We ran r²SCAN+rVV10 on Ag3SbSe4 (Pmn21) and found that its E_hull is 46 meV per atom, its cohesive energy is 3.01 eV atom⁻¹, its density is 6.06 g/cc and its energy of formation including the spin-orbit interaction is -0.120 eV atom⁻¹.
We ran r²SCAN on AlHg2CsTe4 (P3_121, #152) and found that its magnetization M is 0.00 Bohr magnetons per atom.
When holes in SbO(PO4) (C2/c) is calculated with r²SCAN + spin-orbit coupling, the thermopower at 600 K for a doping level of 1e+18 cm⁻³ is 820 μV K⁻¹, the thermopower at 600 K for a doping level of 1e+19 cm⁻³ is 622 μV K⁻¹, the thermopower at 600 K for a doping level of 1e+20 cm⁻³ is 424 μV K⁻¹ and the thermopower at 600 K for a doping level of 1e+21 cm⁻³ is 229 μV K⁻¹.
We ran r²SCAN on Sn3Ca2O8 (P6_3mc, #186) and found that its shortest Sn–O bond length is 2.05 Å and its shortest Ca–O bond length is 2.20 Å.